With r2SCAN meta-GGA, we obtain for a random alloy of SrHf0.875Zr0.125O3 in I4/mcm (remark: The cell didn't keep the structure that is given, since the atoms of one kind of site moved 0.35 Å together, so its values are those of a distorted form) a mean Hf–O bond distance in the given structure of 2.08 Å and a mean Zr–O bond distance in the given structure of 2.09 Å.
With r2SCAN meta-GGA, we obtain for a substitutionally disordered alloy of Sc₁.₅Pt₁.₅In in Pm (remark: The cell didn't keep the structure that is given, since its atoms moved up to 3.9 Å from their sites and it was strained by 8%, so its values are those of a distorted form) an average interatomic distance between bonded Pt atoms of 4.21 Å, a mean Pt–Sc bond distance in the given structure of 3.60 Å, a mean Pt–In bond distance in the given structure of 3.38 Å, an average interatomic distance between bonded Sc atoms of 4.40 Å and a mean Sc–In bond distance in the given structure of 3.41 Å.